Pb3S2Se (P-3m1)
functional: LDA
unit cell volume: 157.9 Å³
number of formula units Z: 1

LuOs2Si2 (I4/mmm)
functional: optB88-vdW
unit cell volume: 164.6 Å³
number of formula units Z: 2

RuWCN (I4_1md)
functional: PBEsol
unit cell volume (16 atoms): 167.9 Å³

zinc selenite (Pbca)
functional: revPBE+D3
unit cell volume: 538.8 Å³
number of atoms in the cell: 40